Simulation summary

Q: What does DFT-r2SCAN give for Ca₅Au₃ [I4/mcm, No. 140]?
A: The real relative permittivity (n² − k²) at 633 nm is -12 and the imaginary relative permittivity (2nk) at 633 nm is 11.

Q: What does DFT-r2SCAN give for NiPd₂Cu [P4/mmm, No. 123]?
A: The real relative permittivity (n² − k²) at 633 nm is -12 and the imaginary relative permittivity (2nk) at 633 nm is 18.

Q: What does DFT-r2SCAN give for Ca2Ga3Sn [Cm]?
A: The real relative permittivity (n² − k²) at 633 nm is 3.8 and the imaginary relative permittivity (2nk) at 633 nm is 19.

Task: estimate the r2SCAN+rVV10 result for La6ScSe8 [Fm-3m].
Answer: real relative permittivity (n² − k²) at 633 nm 2.2 and imaginary relative permittivity (2nk) at 633 nm 2.2

Q: What does DFT-r2SCAN give for PdCuAu2 [P4/mmm]?
A: The real relative permittivity (n² − k²) at 633 nm is -7.8 and the imaginary relative permittivity (2nk) at 633 nm is 16.

Task: estimate the DFT-r2SCAN result for LaY₂Al [P4/mmm, No. 123].
Answer: real relative permittivity (n² − k²) at 633 nm -1.2 and imaginary relative permittivity (2nk) at 633 nm 21

Task: estimate the DFT-r2SCAN result for ScNi₄Al₈ [I4/mmm, No. 139].
Answer: real relative permittivity (n² − k²) at 633 nm 0.36 and imaginary relative permittivity (2nk) at 633 nm 17

Q: What does DFT-r2SCAN give for BaSrRh₂Sn₂ [P4mm, No. 99]?
A: The real relative permittivity (n² − k²) at 633 nm is -2.8 and the imaginary relative permittivity (2nk) at 633 nm is 13.

Q: What does DFT-r2SCAN give for TmPdSn [P-62m]?
A: The real relative permittivity (n² − k²) at 633 nm is -2.7 and the imaginary relative permittivity (2nk) at 633 nm is 18.

Task: estimate the DFT-r2SCAN result for Zr₂Se₃ [P-31c, No. 163].
Answer: real relative permittivity (n² − k²) at 633 nm 1.9 and imaginary relative permittivity (2nk) at 633 nm 5.3

Q: What does DFT-r2SCAN give for Ti₅Ru₄Zn [P4/mmm, No. 123]?
A: The real relative permittivity (n² − k²) at 633 nm is 18 and the imaginary relative permittivity (2nk) at 633 nm is 35.

Task: estimate the DFT-r2SCAN result for Ta₃Nb₂Mo₂ [R-3m, No. 166].
Answer: real relative permittivity (n² − k²) at 633 nm -2.2 and imaginary relative permittivity (2nk) at 633 nm 23

Q: What does DFT-r2SCAN give for AuZr₆N₄ [Cmcm, No. 63]?
A: The real relative permittivity (n² − k²) at 633 nm is -4.1 and the imaginary relative permittivity (2nk) at 633 nm is 18.

Q: What does DFT-r2SCAN give for Ca₃Ni₆PtC₂ [R-3m, No. 166]?
A: The real relative permittivity (n² − k²) at 633 nm is -0.16 and the imaginary relative permittivity (2nk) at 633 nm is 19.

Task: estimate the DFT-r2SCAN result for Ti₅GaSb₃ [P6₃/mcm, No. 193].
Answer: real relative permittivity (n² − k²) at 633 nm 0.65 and imaginary relative permittivity (2nk) at 633 nm 18

Task: estimate the DFT-r2SCAN result for NbSi [P2₁3, No. 198].
Answer: real relative permittivity (n² − k²) at 633 nm 3.8 and imaginary relative permittivity (2nk) at 633 nm 23